DFT results

| Formula | Symmetry | Case | Theory | Remark | Result |
|---|---|---|---|---|---|
| Ga5 Rh9 Y4 | R-3m, #166 | - | r2SCAN | - | R at λ = 450 nm 53 %; R at λ = 550 nm 65 %; R at λ = 633 nm 64 %; R at λ = 650 nm 63 % |
| Cu5 O12 P2 | P21/c, #14 | - | r2SCAN | - | ΔEf -1.20 eV per atom |
| Au1 Cu1 F6 | P21/c, #14 | - | r²SCAN+U | - | site-projected magnetic moment of Cu 0.75 μB; site-projected magnetic moment of Au -0.41 μB |
| Bi2 Co1 Ir1 Zr2 | Pm, #6 | - | r2SCAN | - | Bi 6s orbital occupancy per atom 1.6; bismuth 6s band centre (filled states only, valence band top at zero) -11.50 eV; Bi 6p orbital occupancy per atom 3.6; bismuth 6p band centre (filled states only, valence band top at zero) -3.37 eV |
| (11-20) ordered Ga0.5Al0.5F3 surface | R-3, #148 | terminated by 2 F over F | r2SCAN | - | calculated surface band gap 5.36 eV |
| chalcopyrite copper indium selenide | I-42d, #122 | Se_i, in the growth that favours it most | r²SCAN with HSE06 band edges | - | E_f(q = 0, EF = E_VBM) 1.88 eV; E_f(q = -1, EF = E_VBM) 3.51 eV |
| BaHgNpBr6 | P312 | - | r²SCAN+rVV10 | - | μ_0M_s 0.094 T |
| La1 Ni4 Si1 | Cmmm, #65 | - | PBEsol | - | reflectance at 589 nm 58.78 %; n(589 nm) 2.333; imaginary refractive index (589 nm) 3.396; n(193 nm) 1.466; imaginary refractive index (193 nm) 1.841 |
| Nb1 O9 Te3 | Cc, #9 | - | r2SCAN | - | distance between the nearest niobium and oxygen atoms 1.79 angstrom; distance between the nearest tellurium and oxygen atoms 1.86 angstrom |
| crystalline MoTiN2/alumina gate stack, with 2 interfacial O atoms per nm² | - | - | r²SCAN with HSE06 band edges | a learned potential made the glass; doubtful | barrier height ΦBp 3.80 eV |
| Rh4 Sn1 Zn3 | I4/mmm, #139 | - | PET-MAD-S 1.6 (machine-learned potential) | - | modulus of rigidity (Hill average) 82.46 GPa; Hill Young's modulus EH 213.4 GPa; elastic stiffness constant C11 289.4 GPa; elastic stiffness constant C12 104.0 GPa; elastic stiffness constant C13 124.3 GPa; elastic stiffness constant C33 270.5 GPa |
| BaIn3Ga | I4mm | - | r2SCAN | - | CIELAB lightness 82; CIELAB a* (+ red, − green) -1; colour coordinate b* -4; chroma C* 4 |
| ScInN2 | P2/m | - | r2SCAN | without LO-TO splitting | maximum zone-center phonon frequency (no LO-TO splitting) 614 cm-1 |
| Co1 Ga1 Mo1 | F-43m, #216 | elements: metals | r2SCAN | - | lowest E_f (antisite pair) 3.28 eV |
| Al1 Cd2 Cu1 S3 Se1 | Cm, #8 | - | r2SCAN | - | ΔEf -0.83 eV per atom |
| La1 O1 S2 Sc1 | P4/nmm, #129 | - | MACE-MPA-0 (machine-learned potential) | - | minimum optical phonon frequency ω_min at the Γ point (imaginary modes negative) 51.75 cm-1 |
| Ca1 Lu2 O4 | Fd-3m, #227 | - | r2SCAN | - | ΔEf -3.65 eV per atom |
| Ba1 F7 P1 | P-1, #2 | electrons | r²SCAN + SOC | - | 300 K Seebeck coefficient when doped to 1e+18 carriers per cubic centimeter -433 uV/K; 300 K Seebeck coefficient when doped to 1e+19 carriers per cubic centimeter -240 uV/K; 300 K Seebeck coefficient when doped to 1e+20 carriers per cubic centimeter -84 uV/K |
| Ba3GdRe2O9 | P63/mmc | - | r2SCAN | - | Ba phonon band center 88 cm-1; Gd phonon band center 149 cm-1; Re phonon band center 195 cm-1; O phonon band center 358 cm-1 |
| Ba2 La1 O6 Pt1 | Fm-3m, #225 | - | r2SCAN | - | ε2 at 3 eV excluding the intraband (Drude) term 0.24; ε2 at 5 eV excluding the intraband (Drude) term 5.5 |
| Ga3 Mg1 Pt1 | I4mm, #107 | - | PET-OMAD-S (machine-learned potential) | - | minimum optical phonon frequency ω_min at the Γ point (imaginary modes negative) 103.3 cm-1 |
| Mg2GeS4 | Pnma | Ge on Mg's site, site 4a at 0 0 0 | DD-RSH-CAM | further charges may be stable | charge-state transition level (2+/+) referenced to the VBM 1.44 eV; charge-state transition level (2+/+) under the CBM 2.82 eV; charge-state transition level (+/0) referenced to the VBM 1.68 eV; charge-state transition level (+/0) under the CBM 2.58 eV |
| Cu1 Hg1 I1 S1 | Pna21, #33 | - | r²SCAN+rVV10 | - | distance between the nearest copper and sulfur atoms 2.25 angstrom; distance between the nearest mercury and sulfur atoms 2.40 angstrom; distance between the nearest copper and iodine atoms 2.63 angstrom |
| S1 Te1 Zr1 | P3m1, #156 | - | r²SCAN+rVV10 | - | layer exfoliation energy 18.4 meV/Å^2; isolated-layer ionization energy IE (work function if metallic) 4.938 eV; net magnetic moment per unit area of a freestanding monolayer 0 μB per nm²; calculated monolayer Eg,dir − Eg 0.39 eV; calculated bandgap difference ΔEg (isolated layer minus bulk crystal) 0.16 eV |